Calculated properties

Crystal; Symmetry; Case; Method; Longest center-to-vertex distance in the Zn coordination polyhedron [Å]; Mean transverse normal strain [%]
Ag-Zn compound AgZn5; Cmmm; -1.5% uniaxial strain parallel to [010]; DFT-r2SCAN; 2.788; 0.525